First-principles data

## Ba2LaRuS2O4 [I4/mmm]
HISS results
remark: not the ground state; doubtful: it includes the strain energy of another functional's geometry
formation energy referenced to the Fm-3m phases of Ba2LaRuO6 and Ba2LaRuS6: 125.7 meV per atom